First-principles data

r2SCAN+U+rVV10 gives vanadyl hydroxide (VO(OH)$_{2}$) (space group C2/c, monoclinic) an elastic stiffness C11 of 107 GPa, an elastic stiffness C12 of 52.4 GPa, an elastic stiffness C13 of 64.3 GPa, an elastic stiffness C22 of 146 GPa, an elastic stiffness C23 of 58.8 GPa and an elastic stiffness C33 of 149 GPa.

r²SCAN predicts that Nb$_{2}$AuC (niobium gold carbide) (space group P6$_{3}$/mmc, hexagonal) has an elastic stiffness C11 of 317 GPa, an elastic stiffness C12 of 123 GPa, an elastic stiffness C13 of 159 GPa, an elastic stiffness C33 of 321 GPa and an elastic stiffness C44 of 66.1 GPa.

r²SCAN predicts that Ca$_{6}$Zn$_{5}$Al intermetallic (space group Cmmm, orthorhombic) has an elastic stiffness C44 of 35.1 GPa, an elastic stiffness C55 of 38.5 GPa and an elastic stiffness C66 of 13.8 GPa.

r²SCAN gives Zr4Co2In4Sn (space group P2/m) an elastic stiffness C44 of 71.7 GPa, an elastic stiffness C55 of 56.1 GPa, an elastic stiffness C66 of 73.5 GPa, an elastic stiffness C15 of -7.5 GPa, an elastic stiffness C25 of 4.9 GPa and an elastic stiffness C35 of 6.9 GPa.

r²SCAN predicts that Cs2Na3TlO4 (space group P21/c) has an elastic stiffness C11 of 64.9 GPa, an elastic stiffness C12 of 29.3 GPa, an elastic stiffness C13 of 26.7 GPa, an elastic stiffness C22 of 51.9 GPa, an elastic stiffness C23 of 31.5 GPa and an elastic stiffness C33 of 69.0 GPa.

r²SCAN predicts that AcTiAsO2 (space group Cmcm) has an elastic stiffness C11 of 182 GPa, an elastic stiffness C12 of 76.8 GPa, an elastic stiffness C13 of 90.1 GPa, an elastic stiffness C22 of 267 GPa, an elastic stiffness C23 of 73.0 GPa and an elastic stiffness C33 of 188 GPa.

r²SCAN predicts that hafnium(IV) nitride (Hf$_{3}$N$_{4}$) (space group C2/m, monoclinic) has an elastic stiffness C11 of 353 GPa, an elastic stiffness C12 of 77.3 GPa, an elastic stiffness C13 of 152 GPa, an elastic stiffness C22 of 476 GPa, an elastic stiffness C23 of 89.1 GPa and an elastic stiffness C33 of 414 GPa.

r²SCAN gives La$_{2}$MgRh$_{4}$Ga$_{3}$ intermetallic (space group P$\bar{4}$m2, tetragonal) an elastic stiffness C11 of 163 GPa, an elastic stiffness C12 of 79.6 GPa, an elastic stiffness C13 of 98.1 GPa, an elastic stiffness C33 of 155 GPa, an elastic stiffness C44 of 20.5 GPa and an elastic stiffness C66 of 37.7 GPa.

r²SCAN predicts that Ca$_{2}$Pt$_{5}$Ga$_{4}$ intermetallic (space group Fmmm, orthorhombic) has an elastic stiffness C44 of 37.5 GPa, an elastic stiffness C55 of 61.5 GPa and an elastic stiffness C66 of 49.5 GPa.

r²SCAN gives magnesium selenate (MgSeO$_{4}$) (space group Pnma, orthorhombic) an elastic stiffness C44 of 41.0 GPa, an elastic stiffness C55 of 40.8 GPa and an elastic stiffness C66 of 51.9 GPa.

r²SCAN predicts that GdMn$_{12}$ intermetallic (space group Imm2, orthorhombic) has an elastic stiffness C11 of 173 GPa, an elastic stiffness C12 of -2.5 GPa, an elastic stiffness C13 of 31.8 GPa, an elastic stiffness C22 of 172 GPa, an elastic stiffness C23 of 29.8 GPa and an elastic stiffness C33 of 129 GPa.

r²SCAN predicts that YbCuGe (ytterbium copper germanide) (space group P6$_{3}$/mmc, hexagonal) has an elastic stiffness C11 of 173 GPa, an elastic stiffness C12 of 58.1 GPa, an elastic stiffness C13 of 58.9 GPa, an elastic stiffness C33 of 60.9 GPa and an elastic stiffness C44 of 48.5 GPa.

r²SCAN gives La$_{6}$ZnGa intermetallic (space group I4/mmm, tetragonal) an elastic stiffness C11 of 56.8 GPa, an elastic stiffness C12 of 26.2 GPa, an elastic stiffness C13 of 25.3 GPa, an elastic stiffness C33 of 45.6 GPa, an elastic stiffness C44 of 31.7 GPa and an elastic stiffness C66 of 20.7 GPa.

r²SCAN gives YbGaGe (space group P63/mmc) an elastic stiffness C11 of 131 GPa, an elastic stiffness C12 of 47.3 GPa, an elastic stiffness C13 of 45.5 GPa, an elastic stiffness C33 of 56.1 GPa and an elastic stiffness C44 of 52.4 GPa.

r²SCAN gives SrBi$_{2}$ZrO$_{6}$ (strontium bismuth zirconium oxide) (space group R3, rhombohedral) (remark: elastically unstable) an elastic stiffness C15 of -19.1 GPa.

r²SCAN gives Y$_{3}$Ru$_{3}$Ge$_{2}$Si (space group P$\bar{6}$2m, hexagonal) an elastic stiffness C11 of 225 GPa, an elastic stiffness C12 of 97.5 GPa, an elastic stiffness C13 of 91.8 GPa, an elastic stiffness C33 of 204 GPa and an elastic stiffness C44 of 101 GPa.